First-principles data

Compound, Symmetry, Functional, "Energy of mixing ΔE_mix (reference states: SiS2 and SiSe2, both in space group P21/c) [meV per atom]"
Si2SeS3, P21, r²SCAN+D4, 4.901